Formula & Symmetry & Theory & Bulk modulus B [GPa] \\
\hline
CaCuGa & Imm2, no. 44 & r²SCAN & 62 \\
Hg5Ga2Te8 & I-4m2, no. 119 & r²SCAN+rVV10 & 37 \\
LaNiO2 & P4/mmm, no. 123 & GGA-PBEsol & 169 \\
AuCrTe2 & R3m & r²SCAN & 62 \\